Within PBEsol, orthorhombic InS is found to have a shear sound speed (polycrystalline) of 1.940 km s⁻¹ and a Θ_D (elastic) of 225.0 K.